Simulation summary

| crystal | symmetry | system | functional | remark | result |
|---|---|---|---|---|---|
| monoclinic Ba1 Cu1 P3 Si2 | P21/m, monoclinic | O_P center, site 4f at 0.38 0.55 0.25 | r2SCAN with HSE06 band edges | - | (+/−) transition level above the valence band 0.74 eV; (+/−) transition level below the conduction band 0.40 eV |
| VOF3 | P21/c | interstitial H | r2SCAN+rVV10 with HSE06 band edges | - | (+/0) donor level above the valence band 3.62 eV; (+/0) donor level below the conduction band 1.78 eV |
| orthorhombic O3 Sr2 Zn1 | Pnma, orthorhombic | v_Zn center | DFT-HSE06 | further charges may be stable | (2+/0) transition level above the valence band 0.64 eV; (2+/0) transition level below the conduction band 3.65 eV; (0/2−) transition level above the valence band 1.10 eV; (0/2−) transition level below the conduction band 3.20 eV |
| cubic La2 O4 Sr1 | Fd-3m, cubic | Mg_La center | DFT-HSE06 | - | (+/−) transition level above the valence band 1.07 eV; (+/−) transition level below the conduction band 4.08 eV |
| low quartz (silicon dioxide) | - | Ge_Si–Ge_Si complex | DFT-HSE06 | Ge_Si–Ge_Si(-2) has rearranged away from the named sites; some electrons of Ge_Si–Ge_Si(-2) may be the host's own; the host may rearrange around Ge_Si–Ge_Si(-2) | (0/2−) transition level above the valence band 7.01 eV; (0/2−) transition level below the conduction band 0.77 eV |
| monoclinic As2 Be1 | C2/c, monoclinic | Te_As center, site 8f at 0.24 0.31 0.25 | r2SCAN with HSE06 band edges | - | (+/0) donor level above the valence band 0.98 eV; (+/0) donor level below the conduction band 0.03 eV |
| monoclinic Hg1 Se3 Zn2 | Cc, monoclinic | Zn_i center | DFT-HSE06 | further charges may be stable | (2+/+) double donor level above the valence band 1.41 eV; (2+/+) double donor level below the conduction band 0.03 eV; (+/0) donor level above the valence band 1.44 eV; (+/0) donor level below the conduction band 0.00 eV |
| 4H-carborundum | P63mc, hexagonal | B_C–C_i complex | DFT-HSE06 | B_C–C_i(+1) has rearranged away from the named sites | (+/−) transition level above the valence band 2.64 eV; (+/−) transition level below the conduction band 0.50 eV |
| tetragonal As4 Ga2 Mg1 Si1 | I-42m, tetragonal | v_As center | DD-RSH-CAM | further charges may be stable | (3+/+) transition level above the valence band 0.10 eV; (3+/+) transition level below the conduction band 1.61 eV; (+/0) donor level above the valence band 1.05 eV; (+/0) donor level below the conduction band 0.66 eV; (0/−) acceptor level above the valence band 1.07 eV; (0/−) acceptor level below the conduction band 0.65 eV |
| rhombohedral As1 Sb1 Se2 Te1 | R3m, rhombohedral | N_Se center, site 3a at 0 0 0.39 | DFT-HSE06 | - | (0/−) acceptor level above the valence band 0.00 eV; (0/−) acceptor level below the conduction band 0.48 eV |
| Mg5CdS6 | C2/m | Li on Cd's site | r2SCAN with HSE06 band edges | - | (+/−) transition level above the valence band 0.16 eV; (+/−) transition level below the conduction band 2.91 eV |
| tetragonal Be1 C1 N2 | I-4m2, tetragonal | Si_N center | r2SCAN with HSE06 band edges | - | (3+/2+) triple donor level above the valence band 0.50 eV; (3+/2+) triple donor level below the conduction band 4.51 eV; (2+/+) double donor level above the valence band 0.90 eV; (2+/+) double donor level below the conduction band 4.11 eV |
| tetragonal lanthanum copper oxysulfide (LaCuOS) | P4/nmm, tetragonal | O_S center | DFT-HSE06 | - | (0/2−) transition level above the valence band 1.90 eV; (0/2−) transition level below the conduction band 0.99 eV |
| tetragonal Ba3 Br1 In1 Se4 | I4/mcm, tetragonal | F_Se center | r2SCAN+rVV10 with HSE06 band edges | further charges may be stable | (+/−) transition level above the valence band 1.85 eV; (+/−) transition level below the conduction band 1.30 eV |
| MgO | Fm-3m | interstitial C | DD-RSH-CAM | - | (+/0) donor level above the valence band 4.12 eV; (+/0) donor level below the conduction band 4.45 eV; (0/−) acceptor level above the valence band 6.74 eV; (0/−) acceptor level below the conduction band 1.82 eV; (−/2−) double acceptor level above the valence band 7.15 eV; (−/2−) double acceptor level below the conduction band 1.41 eV |
| Cs2Rb3Br5 | C2/m | O on Br's site, site 4i at 0.21 0 0.3 | DFT-HSE06 | - | (+/0) donor level above the valence band 1.59 eV; (+/0) donor level below the conduction band 3.60 eV; (0/−) acceptor level above the valence band 3.48 eV; (0/−) acceptor level below the conduction band 1.72 eV |